First-principles data

Calculations on zincblende BiGa with RPBE yield a unit-cell volume of 284.0 Å³ and a number of atoms in the cell of 8.
Calculations on rock-salt BaO (space group Fm-3m) with r2SCAN yield a unit-cell volume of 170.2 Å³ and a number of formula units Z of 4.
Calculations on Au6Cu5Sc (space group Cmmm) with r2SCAN yield a unit-cell volume (24 atoms) of 366.5 Å³ and a volume per atom of 15.27 Å³.
With PET-OMAD-S (machine-learned potential), we obtain for Ru5TaSi4 (space group P4/mmm) a unit-cell volume of 129.1 Å³, a number of formula units Z of 1 and a volume per atom of 12.91 Å³.
Calculations on K2Pt (space group Fm-3m) with r2SCAN+rVV10 yield a unit-cell volume of 417.6 Å³, a number of formula units Z of 4 and a volume per atom of 34.80 Å³.
With r2SCAN+U, we obtain for Fe4NdLa3O12 (space group Pm) a unit-cell volume of 243.0 Å³, a number of atoms in the cell of 20 and a volume per atom of 12.15 Å³.
With r2SCAN, we obtain for SnKAs (space group P63mc) a unit-cell volume (Z = 2) of 189.8 Å³.
Calculations on PtI2 (space group P21/c) with r2SCAN+D4 yield a unit-cell volume (6 atoms) of 194.3 Å³.
Calculations on PtWSe4 (space group P3m1) with r2SCAN+rVV10 yield a unit-cell volume (6 atoms) of 130.3 Å³.
Calculations on SbTe2 (space group P-3m1) with r2SCAN+rVV10 yield a unit-cell volume (3 atoms) of 95.43 Å³.
Calculations on beta-AlNi with revPBE yield a unit-cell volume of 24.64 Å³ and a number of atoms in the cell of 2.
Calculations on HoCuPb (space group P63/mmc) with r2SCAN yield a unit-cell volume of 132.7 Å³ and a number of atoms in the cell of 6.
Calculations on Bi2SrTe4 (space group R-3m) with PBEsol yield a unit-cell volume (hexagonal axes) of 726.4 Å³ and a number of atoms in the cell of 21.
With r2SCAN, we obtain for alpha-ZrSi (space group Pnma) a unit-cell volume (8 atoms) of 141.3 Å³.
Calculations on Cu2InSb (space group P4/mmm) with LDA yield a unit-cell volume of 74.63 Å³ and a number of formula units Z of 1.
With PBE, we obtain for Lu2GeSiO7 (space group Cm) a unit-cell volume (Z = 2) of 291.0 Å³.
Calculations on CdZr4Sc (space group Cmmm) with HSE06 (remark: doubtful: it relaxed to a cell whose proportions differ from the given one's by over 8%) yield a unit-cell volume (12 atoms) of 278.8 Å³.
Calculations on LiNaAl2S4 (space group I-4) with PBEsol yield a unit-cell volume of 338.0 Å³, a number of atoms in the cell of 16 and a volume per atom of 21.13 Å³.
With r2SCAN, we obtain for Al4Ga6O15 (space group C2/m) a unit-cell volume of 1005 Å³, a number of formula units Z of 4 and a volume per atom of 10.05 Å³.
With LDA, we obtain for Ni2Fe3 (space group P4/mmm) a unit-cell volume of 103.7 Å³, a number of atoms in the cell of 10 and a volume per atom of 10.37 Å³.
Calculations on Ba6Rh2Au (space group P-31m) with r2SCAN yield a unit-cell volume of 391.9 Å³ and a number of atoms in the cell of 9.
With PBEsol, we obtain for HgCaC2O6 (space group R-3) a unit-cell volume (hexagonal axes, Z = 3) of 366.7 Å³ and a volume per atom of 12.22 Å³.
Calculations on MoV2Si5C8 (space group R3m) with PBEsol yield a unit-cell volume (hexagonal axes, 48 atoms) of 521.8 Å³.
Calculations on ordered MnGa0.25Al0.75 (space group Pmmm) with r2SCAN yield a unit-cell volume of 111.5 Å³, a number of atoms in the cell of 8 and a volume per atom of 13.94 Å³.
Calculations on CoNiGe2 (space group P4/mmm) with LDA yield a unit-cell volume (4 atoms) of 47.43 Å³ and a volume per atom of 11.86 Å³.
With r2SCAN+D3(BJ), we obtain for BiSc2SbSe6 (space group Cm) a unit-cell volume of 517.3 Å³, a number of formula units Z of 2 and a volume per atom of 25.87 Å³.
With SevenNet-0 (machine-learned potential), we obtain for Pd8In (space group I4/mmm) a unit-cell volume of 288.1 Å³ and a number of formula units Z of 2.
With r2SCAN, we obtain for Bi3PbO8 (space group C2) a unit-cell volume of 339.1 Å³ and a number of formula units Z of 2.
With r2SCAN, we obtain for WMo (space group Cmme) a unit-cell volume of 126.7 Å³, a number of formula units Z of 4 and a volume per atom of 15.84 Å³.
With PBEsol, we obtain for RbLiH2Br4 (space group I222) a unit-cell volume (16 atoms) of 424.8 Å³.
With r2SCAN, we obtain for CoMn3Ba2As4 (space group C2/c) a unit-cell volume of 910.8 Å³ and a number of atoms in the cell of 40.
With PBEsol, we obtain for VScB4 (space group Immm) a unit-cell volume of 103.1 Å³ and a number of formula units Z of 2.